According to r2SCAN meta-GGA, Ca2Pd3ZnSn4 (P-4m2) has an unscreened Drude ħω_p of 5.31 eV, a minimum unscreened plasma energy over polarizations of 4.60 eV, a first (lowest) plasmon energy of 12.42 eV, a plasmonic quality factor −ε_1/ε_2 at 633 nm of 0.87, a solar absorptivity of the opaque material of 35 % and a fraction of daylight transmitted by a 10-nm-thick film of 45 %.
According to r2SCAN meta-GGA, Y6PS5 (C2/m) has an unscreened Drude ħω_p of 4.97 eV, a minimum unscreened plasma energy over polarizations of 4.65 eV, a first (lowest) plasmon energy of 2.59 eV, a spectral width of the transmission window above the plasmon of 0.14 eV, a plasmonic quality factor −ε_1/ε_2 at 633 nm of 3.6 and a solar absorptivity of the opaque material of 28 %.
At the r2SCAN meta-GGA level, Ti2GaAl6 (C2/m) shows an unscreened Drude ħω_p of 3.76 eV, a minimum unscreened plasma energy over polarizations of 2.70 eV, a first (lowest) plasmon energy of 16.47 eV, a solar absorptivity of the opaque material of 38 %, a fraction of daylight transmitted by a 10-nm-thick film of 15 % and a hyperbolic bandwidth of 0.00 eV.
At the r2SCAN meta-GGA level, TaPt12Al3 (P4/mmm) shows an unscreened Drude ħω_p of 2.89 eV, a minimum unscreened plasma energy over polarizations of 2.60 eV, a solar absorptivity of the opaque material of 42 %, a fraction of daylight transmitted by a 10-nm-thick film of 11 %, a hyperbolic bandwidth of 0.00 eV and a ⟨ε_2^inter⟩ (800–2500 nm) of 27.
According to r2SCAN meta-GGA, CaPdZnGe2 (I-4m2) has an unscreened Drude ħω_p of 5.04 eV, a minimum unscreened plasma energy over polarizations of 4.93 eV, a first (lowest) plasmon energy of 14.71 eV, a solar absorptivity of the opaque material of 46 %, a fraction of daylight transmitted by a 10-nm-thick film of 35 % and a hyperbolic bandwidth of 0.00 eV.
According to r2SCAN meta-GGA, TaNb2W2Mo4 (C2/m) has an unscreened Drude ħω_p of 7.09 eV, a minimum unscreened plasma energy over polarizations of 6.85 eV, a first (lowest) plasmon energy of 14.78 eV, a plasmonic quality factor −ε_1/ε_2 at 633 nm of 0.15, a solar absorptivity of the opaque material of 34 % and a fraction of daylight transmitted by a 10-nm-thick film of 17 %.
At the r2SCAN meta-GGA level, MgMnCu4 (F-43m) shows an unscreened Drude ħω_p of 5.82 eV, a first (lowest) plasmon energy of 11.27 eV, a plasmonic quality factor −ε_1/ε_2 at 633 nm of 1.1, a solar absorptivity of the opaque material of 24 %, a fraction of daylight transmitted by a 10-nm-thick film of 31 % and a ⟨ε_2^inter⟩ (800–2500 nm) of 46.
According to r2SCAN meta-GGA, Mg5Zr (P4/mmm) has an unscreened Drude ħω_p of 4.77 eV, a minimum unscreened plasma energy over polarizations of 3.68 eV, a first (lowest) plasmon energy of 12.27 eV, a plasmonic quality factor −ε_1/ε_2 at 633 nm of 0.94, a solar absorptivity of the opaque material of 24 % and a fraction of daylight transmitted by a 10-nm-thick film of 16 %.
According to r2SCAN meta-GGA, LaMgAg4In2 (R-3m) has an unscreened Drude ħω_p of 5.06 eV, a minimum unscreened plasma energy over polarizations of 4.46 eV, a first (lowest) plasmon energy of 10.76 eV, a plasmonic quality factor −ε_1/ε_2 at 633 nm of 0.51, a solar absorptivity of the opaque material of 34 % and a fraction of daylight transmitted by a 10-nm-thick film of 34 %.
According to r2SCAN meta-GGA, Pd5Cu2Au4 (C2/m) has an unscreened Drude ħω_p of 4.54 eV, a minimum unscreened plasma energy over polarizations of 4.23 eV, a plasmonic quality factor −ε_1/ε_2 at 633 nm of 0.55, a solar absorptivity of the opaque material of 33 %, a fraction of daylight transmitted by a 10-nm-thick film of 28 % and a hyperbolic bandwidth of 0.00 eV.
According to r2SCAN meta-GGA, B2 TiRh (Pm-3m) has an unscreened Drude ħω_p of 6.21 eV, a first (lowest) plasmon energy of 10.81 eV, a solar absorptivity of the opaque material of 44 %, a fraction of daylight transmitted by a 10-nm-thick film of 32 % and a ⟨ε_2^inter⟩ (800–2500 nm) of 15.
At the r2SCAN meta-GGA level, ScMgAu4 (C2/m) shows an unscreened Drude ħω_p of 5.61 eV, a minimum unscreened plasma energy over polarizations of 5.34 eV, a first (lowest) plasmon energy of 10.45 eV, a plasmonic quality factor −ε_1/ε_2 at 633 nm of 0.27, a solar absorptivity of the opaque material of 42 % and a fraction of daylight transmitted by a 10-nm-thick film of 33 %.
According to r2SCAN meta-GGA, LaPtCuGa2 (P4/nmm) has an unscreened Drude ħω_p of 4.67 eV, a minimum unscreened plasma energy over polarizations of 3.29 eV, a first (lowest) plasmon energy of 13.50 eV, a plasmonic quality factor −ε_1/ε_2 at 633 nm of 0.57, a solar absorptivity of the opaque material of 36 % and a fraction of daylight transmitted by a 10-nm-thick film of 33 %.
According to r2SCAN meta-GGA, Heusler Ni2CuSb has an unscreened Drude ħω_p of 6.68 eV, a solar absorptivity of the opaque material of 41 %, a fraction of daylight transmitted by a 10-nm-thick film of 36 % and a ⟨ε_2^inter⟩ (800–2500 nm) of 4.3.
According to r2SCAN meta-GGA, Zr2Pd3Ga4 (Cmce) has an unscreened Drude ħω_p of 3.08 eV, a minimum unscreened plasma energy over polarizations of 2.78 eV, a first (lowest) plasmon energy of 14.68 eV, a plasmonic quality factor −ε_1/ε_2 at 633 nm of 0.22, a solar absorptivity of the opaque material of 41 % and a fraction of daylight transmitted by a 10-nm-thick film of 32 %.
According to r2SCAN meta-GGA, Cu2AuGeSe4 (I-42m) has an unscreened Drude ħω_p of 2.71 eV, a minimum unscreened plasma energy over polarizations of 2.62 eV, a first (lowest) plasmon energy of 16.25 eV, a solar absorptivity of the opaque material of 68 %, a fraction of daylight transmitted by a 10-nm-thick film of 62 % and a hyperbolic bandwidth of 0.00 eV.
According to r2SCAN meta-GGA, Zr3AuIn2 (P4/mmm) has an unscreened Drude ħω_p of 4.30 eV, a minimum unscreened plasma energy over polarizations of 3.62 eV, a first (lowest) plasmon energy of 14.00 eV, a solar absorptivity of the opaque material of 44 %, a fraction of daylight transmitted by a 10-nm-thick film of 31 % and a hyperbolic bandwidth of 0.00 eV.
At the r2SCAN meta-GGA level, CuMn4S8 (F-43m) shows an unscreened Drude ħω_p of 2.18 eV, a first (lowest) plasmon energy of 20.83 eV, a solar absorptivity of the opaque material of 59 %, a fraction of daylight transmitted by a 10-nm-thick film of 36 % and a ⟨ε_2^inter⟩ (800–2500 nm) of 12.
According to r2SCAN meta-GGA, Sc2Ti2Ge2C (I4/mmm) has an unscreened Drude ħω_p of 2.35 eV, a first (lowest) plasmon energy of 17.04 eV, a solar absorptivity of the opaque material of 52 %, a fraction of daylight transmitted by a 10-nm-thick film of 26 %, a hyperbolic bandwidth of 0.00 eV and a ⟨ε_2^inter⟩ (800–2500 nm) of 22.
According to r2SCAN meta-GGA, SrMg2Cu2Ge2 (R-3m) has an unscreened Drude ħω_p of 3.71 eV, a minimum unscreened plasma energy over polarizations of 2.82 eV, a first (lowest) plasmon energy of 1.01 eV, a spectral width of the transmission window above the plasmon of 0.00 eV, a solar absorptivity of the opaque material of 56 % and a fraction of daylight transmitted by a 10-nm-thick film of 28 %.
According to r2SCAN meta-GGA, MgPd4Pt3 (C2/m) has an unscreened Drude ħω_p of 3.58 eV, a minimum unscreened plasma energy over polarizations of 3.31 eV, a first (lowest) plasmon energy of 23.50 eV, a plasmonic quality factor −ε_1/ε_2 at 633 nm of 0.68, a solar absorptivity of the opaque material of 29 % and a fraction of daylight transmitted by a 10-nm-thick film of 22 %.
At the r2SCAN meta-GGA level, TaFe5 (Cmmm) shows an unscreened Drude ħω_p of 4.57 eV, a minimum unscreened plasma energy over polarizations of 3.92 eV, a first (lowest) plasmon energy of 16.99 eV, a solar absorptivity of the opaque material of 41 %, a fraction of daylight transmitted by a 10-nm-thick film of 18 % and a hyperbolic bandwidth of 0.00 eV.
According to r2SCAN meta-GGA, Ca4Ga2N (I41/amd) has an unscreened Drude ħω_p of 2.48 eV, a minimum unscreened plasma energy over polarizations of 1.60 eV, a first (lowest) plasmon energy of 11.05 eV, a solar absorptivity of the opaque material of 54 %, a fraction of daylight transmitted by a 10-nm-thick film of 30 % and a hyperbolic bandwidth of 0.10 eV.
According to r2SCAN meta-GGA, Ba3Pt2 (P-3m1) has an unscreened Drude ħω_p of 3.03 eV, a first (lowest) plasmon energy of 9.04 eV, a solar absorptivity of the opaque material of 58 %, a fraction of daylight transmitted by a 10-nm-thick film of 50 %, a hyperbolic bandwidth of 0.00 eV and a ⟨ε_2^inter⟩ (800–2500 nm) of 18.